According to r2SCAN+rVV10, LiC5H3O4N2·H2O (space group P1, #1) has a field gradient Vzz (Li) of 0.081 ×10²¹ V/m², a field gradient's asymmetry (Li) of 0.96, a quadrupole coupling size (Li) of 0.078 MHz and a highest NQR line (Li) of 0.045 MHz.